DFT results

Task: estimate the DFT-r2SCAN result for Ca2GeB2O7 (100) [P-421m] (O termination above Ca).
Answer: surface energy 0.90 J/m²

Task: estimate the DFT-HSE06 result for Au2CdSnTe4 [I-42m].
Answer: DOS within ~0.2 eV of EF 0.020 states/eV per atom

Q: What does r²SCAN+rVV10 give for Mn5GePo3 [P4/nmm]?
A: The largest atomic magnetic moment is 4.23 μB, the saturation magnetisation μ_0M_s is 0.00 T and the energy change from FM to the most stable non-FM ordering is -329 meV per magnetic atom.

Q: What does DFT-r2SCAN give for Chevrel-phase TlMo6S8 (11-20) (S termination above MoS)?
A: The change in distance of the outermost S atoms from the slab midplane on relaxation is -0.05 Å.

Q: What does DFT-r2SCAN give for Y5Ge6 (010) [Cmmm] (a half layer of Y termination above Ge)?
A: The work function is 2.86 eV.

Task: estimate the r²SCAN+rVV10 result for the (013) surface of Y3C [Immm] (ending in half a plane of Y over Y and C).
Answer: work function 3.02 eV

Q: What does r²SCAN+rVV10 give for NaYbP2S6 [P-1]?
A: The on-site magnetic moment m_Yb is 0.22 μB.

Q: What does r²SCAN+U+rVV10 give for MnHCO3 [P21/c]?
A: The energy above the ground-state hull is 72 meV atom⁻¹ and the theoretical density is 3.16 g cm⁻³.

Q: What does DFT-r2SCAN give for Cu2AuZn5 [Fmmm]?
A: The Fermi-level DOS including spin-orbit effects is 0.22 per eV per atom.

Task: estimate the DFT-r2SCAN result for Ca4Sb2O9 [P-3c1] (remark: with a line 85% as strong at 375 cm⁻¹).
Answer: Raman shift of the strongest line from 120 to 400 cm⁻¹ 243 1/cm

Q: What does DFT-r2SCAN give for BaCa5Zn6 [Cmmm]?
A: The Fermi-level density of states is 0.69 per eV per atom.

Task: estimate the DFT-r2SCAN result for PrAgPb [P63mc] (remark: metallic, and in good metals electrons carry most of the heat).
Answer: K/μ 1.78, longitudinal acoustic velocity 3.50 km/s, shear sound velocity 1.98 km/s, average speed of sound 2.20 km/s, Debye characteristic temperature 219 K and minimal lattice thermal conductivity (k_min) 0.46 W m⁻¹ K⁻¹

Q: What does PET-OMat-S (machine-learned potential) give for Ag4TiTe4 [I-42m]?
A: The incompressibility is 34 GPa.

Task: estimate the DFT-r2SCAN result for Sr2NiGe2 [C2/m].
Answer: CIELAB lightness L* 71, a* value 4, b* 6 and metric chroma C*ab 7

Task: estimate the DFT-r2SCAN result for Tb4CoCd [F-43m].
Answer: ρ(300 K) 160.0 micro-ohm cm

Task: estimate the DFT-r2SCAN result for TlCu2Te2 [I4/mmm].
Answer: Tl 6s partial density of states at the Fermi level per eV per Tl atom 0.036, Tl 6p partial density of states at the Fermi level per eV per Tl atom 0.074, Cu 3d partial density of states at the Fermi level per eV per Cu atom 0.21, Te 5s partial density of states at the Fermi level per eV per Te atom 0.012 and Te 5p partial density of states at the Fermi level per eV per Te atom 0.52